DFT results

Calculations on orthorhombic Si2 Ta1 W1 [#26] with MACE-MPA-0 (machine-learned potential) yield a volume of the conventional unit cell of 117.3 Å³ and a number of atoms in the cell of 8. Calculations on Rh5Sn3 [Cmmm] with PET-MAD-S 1.6 (machine-learned potential) yield a volume of the conventional unit cell (Z = 2) of 255.5 Å³. Calculations on trigonal Ga2 Ge1 O6 Zn1 [#164] with PBEsol+U+D3(BJ) yield a volume of the conventional unit cell (10 atoms) of 108.7 Å³ and a volume per atom of 10.87 Å³. Calculations on tetragonal In2 Mg1 Te4 [#111] with rev-vdW-DF2 yield a volume of the conventional unit cell of 248.7 Å³, a number of atoms in the cell of 7 and a volume per atom of 35.53 Å³. Calculations on orthorhombic Ca1 N2 Sn1 [#33] with HSE yield a volume of the conventional unit cell of 262.9 Å³ and a number of atoms in the cell of 16. Calculations on trigonal Al3 Au1 Sc2 [#156] with r²SCAN yield a volume of the conventional unit cell (Z = 1) of 111.9 Å³. With r²SCAN, we obtain for tetragonal Cu2 Ga5 In1 P4 S4 [#121] a volume of the conventional unit cell of 641.7 Å³, a number of atoms in the cell of 32 and a volume per atom of 20.05 Å³. With BEEF-vdW, we obtain for tetragonal Ag1 Li1 Mo1 O4 [#82] a volume of the conventional unit cell (Z = 2) of 235.1 Å³. Calculations on tetragonal Ca2 In1 O6 Ta1 [#87] with MACE-MPA-0 (machine-learned potential) yield a volume of the conventional unit cell (Z = 2) of 264.0 Å³ and a volume per atom of 13.20 Å³. Calculations on hexagonal C1 Ni3 [#182] with GGA-PBEsol yield a volume of the conventional unit cell (Z = 2) of 75.65 Å³ and a volume per atom of 9.456 Å³. With HSE, we obtain for orthorhombic Cs1 N1 O2 [#44] a volume of the conventional unit cell (Z = 2) of 207.1 Å³ and a volume per atom of 25.88 Å³. Calculations on hexagonal W2N3 with vdW-DF3-opt2 yield a volume of the conventional unit cell of 111.7 Å³ and a number of formula units Z of 2. Calculations on elpasolite-type Cs2KAgF6 with r²SCAN yield a volume of the conventional unit cell (40 atoms) of 780.2 Å³. With r²SCAN, we obtain for monoclinic Mn1 V5 [#12] a volume of the conventional unit cell of 153.2 Å³ and a number of atoms in the cell of 12. With r²SCAN, we obtain for Li7SrCo10Al12 [Amm2] a volume of the conventional unit cell (Z = 2) of 901.8 Å³. Calculations on rhombohedral Mn1 Na2 O8 Ta3 [#160] with GGA-PBEsol yield a volume of the conventional unit cell (hexagonal axes, Z = 3) of 520.2 Å³. With r2SCAN+rVV10, we obtain for tetragonal Ge2 S3 Y3 [#139] a volume of the conventional unit cell (Z = 2) of 344.3 Å³. With r²SCAN, we obtain for stannite CuZn2GaS4 a volume of the conventional unit cell (16 atoms) of 305.1 Å³. Calculations on Na2ZrO3 [C2/m] with r2SCAN+rVV10 yield a volume of the conventional unit cell (Z = 4) of 294.2 Å³. With r²SCAN, we obtain for hexagonal diamond Si [#194] a volume of the conventional unit cell (4 atoms) of 80.66 Å³. With r2SCAN+rVV10, we obtain for hexagonal Na1 P1 Sr1 [#189] a volume of the conventional unit cell of 225.5 Å³, a number of atoms in the cell of 9 and a volume per atom of 25.05 Å³. With DFT-LDA, we obtain for orthorhombic Hg1 Na2 S2 Se2 Si1 [#42] a volume of the conventional unit cell (Z = 4) of 799.8 Å³. Calculations on MgRh2Tl [P4/mmm] with r²SCAN yield a volume of the conventional unit cell (Z = 1) of 64.68 Å³ and a volume per atom of 16.17 Å³. Calculations on orthorhombic O7 Sc2 Zr2 [#38] with r²SCAN yield a volume of the conventional unit cell of 257.2 Å³ and a number of atoms in the cell of 22. With PET-OMat-S+D3(BJ) (machine-learned potential), we obtain for orthorhombic Ga1 In1 O3 [#36] a volume of the conventional unit cell (Z = 4) of 256.7 Å³. With GGA-PBE, we obtain for Lu4Ru4Ir3As6 [I4/mmm] a volume of the conventional unit cell (Z = 2) of 573.6 Å³ and a volume per atom of 16.87 Å³. Calculations on orthorhombic Cu1 Pb1 Se3 Sm1 [#63] with r2SCAN+rVV10 yield a volume of the conventional unit cell of 588.0 Å³ and a number of formula units Z of 4. With GGA-PBEsol, we obtain for stannite Cu2CdGeSe4 [I-42m] a volume of the conventional unit cell (16 atoms) of 363.5 Å³. Calculations on CdSnO3 [R3c] with B1WC yield a volume of the conventional unit cell (hexagonal axes) of 366.8 Å³ and a number of atoms in the cell of 30. With HSE, we obtain for monoclinic La3 Pb3 Ru2 [#12] a volume of the conventional unit cell (Z = 2) of 428.5 Å³. With MACE-MPA-0 (machine-learned potential), we obtain for orthorhombic Nb1 O5 Ta1 [#71] a volume of the conventional unit cell (Z = 4) of 401.6 Å³ and a volume per atom of 14.34 Å³. With r²SCAN, we obtain for monoclinic Co3 Ni2 Rh2 [#12] a volume of the conventional unit cell of 165.2 Å³, a number of formula units Z of 2 and a volume per atom of 11.80 Å³.